First-principles data

CHGNet 0.3.0 (machine-learned potential) predicts that hexagonal close-packed Ni (shear strain of +1.5% between the [1-100] and [11-20] directions) (remark: without LO-TO splitting) has a highest optical phonon frequency at Γ of 290 cm-1. DFT-r2SCAN gives AlBi3Ga3P [Amm2, No. 38] (remark: without LO-TO splitting) a highest optical phonon frequency at Γ of 322 cm-1. DFT-r2SCAN predicts that O4VZr [Pc, No. 7] (remark: without LO-TO splitting) has a highest optical phonon frequency at Γ of 750 cm-1. SevenNet-0 (machine-learned potential) gives As4Cd5Na2P2Zn3 [Fmm2, No. 42] (remark: without LO-TO splitting) a highest optical phonon frequency at Γ of 241 cm-1.